First-principles data

monoclinic Cu2BiF6 (space group #12) by r²SCAN → shear elastic modulus 12.7 GPa, E 35.5 GPa, Poisson's coefficient ν 0.40, theoretical density 5.83 g/cc, bulk modulus 54.0 GPa, universal anisotropy 24